DFT results

Rb2CdBr3Cl (space group Immm); r2SCAN+rVV10; Vzz at the Cl nucleus: 11.2 ×10²¹ V/m²; EFG asymmetry (Cl): 0.16; absolute value of the nuclear quadrupole coupling constant of chlorine: 22.1 MHz; max. NQR freq. (Cl): 11.1 MHz
Ag2Ti4O9 (silver titanium oxide) (space group C2/m), Cl replacing O (Cl_O), chemical potentials from equilibrium with the compound's decomposition products, position 4i, (x, y, z) = (0.48, 0, 0.14); r2SCAN with HSE06 band edges; formation energy (charge +1, Fermi level at VBM): 0.25 eV; formation energy (charge 0, Fermi level at VBM): 2.61 eV
Ce3FeAlS7 (cerium iron aluminum sulfide) (space group P6_3), T = 300 K; DFT (r2SCAN); cubic force at classical thermal amplitudes (% of harmonic): 19; percentage of the inverse lifetime of heat-carrying phonons due to four-phonon collisions: 7; wave-like tunneling share of κL in percent: 34
InP (indium phosphide), O replacing P neighboring O replacing P (O_P–O_P); DFT (r2SCAN); relative energy of the most stable configuration found at 5.91 Å separation (q = +2, closest pair set to zero): -0.06 eV
Be (space group Im-3m); DFT (r2SCAN); interband contribution to ε2 at 0.5 eV: 8.7; interband contribution to ε2 at 0.75 eV: 9.2; interband contribution to ε2 at 1 eV: 8.9; interband contribution to ε2 at 1.25 eV: 8.8; interband contribution to ε2 at 1.5 eV: 8.9; interband contribution to ε2 at 2 eV: 9.7
interface between crystalline Ir3Nb and amorphous zirconia, interfacial oxygen 7 nm⁻²; DFT (r2SCAN) (remark: a learned potential made the glass; this method failed its lab check); effective gate work function φm,eff: 5.233 eV
SrMg2N2 (space group P-3m1), Sr vacancy; r2SCAN with HSE06 band edges (remark: further charges may be stable); ZPL position for electron capture by a center of charge -1: 2.31 eV
Ca2TiPt3Si4 (calcium titanium platinum silicide) (space group C222), Cu replacing Pt (Cu_Pt) (4-fold site), 1-in-9 replacement; HISS; N(E) within ~0.4 eV of EF: 0.321 states/eV per atom
Hf15VO32 (hafnium vanadium oxide) (space group Cm); HSEsol (remark: the magnetic order is undecided); magnetization M: 0.0 μB per atom
Ba-Mg compound BaMg4 (space group I4/mmm); DFT (r2SCAN); volume per atom: 30 A^3/atom
Fr3V3O8 (francium vanadium oxide) (space group P-3m1); r2SCAN+U; magnetization M: 0.0 μB per atom
ordered Ba0.25Sr0.75F2 (space group Pm-3m), Ba-site vacancy (V_Ba); hybrid DFT (HSE06) (remark: further charges may be stable); (−/2−) level relative to the valence band maximum: 1.35 eV; (−/2−) level's depth below the conduction band minimum: 7.28 eV
Rb3Zr2P5S18 (space group Cc); r2SCAN+rVV10 shifted to the HSE06 gap; lowest photon energy with direct absorption coefficient α_dir ≥ 1 μm⁻¹: 3.01 eV; calculated absorption edge offset above Eg: 0.11 eV; lowest photon energy with direct absorption coefficient α_dir ≥ 10 μm⁻¹: 3.53 eV; direct absorption coefficient at 589 nm: 0.00 per μm; limiting efficiency of a 0.5-micrometre-thick solar cell based on the direct absorption spectrum: 4.7 %
silver(001)/MoN-terminated δ-MoN-type molybdenum mononitride (11−20); r2SCAN+rVV10; work of separation (WoS): 2.22 J/m^2; Wad (capped at 2γ_metal): 2.22 J/m^2; contact angle: 44.3 °; interfacial separation: 2.28 Å
ordered CdS0.5Se0.5 (space group Cccm); hybrid DFT (HSE06); formation energy: -0.6 eV atom⁻¹
MgPd4Ag (space group C2/m); DFT (r2SCAN); volume per atom: 16 A^3/atom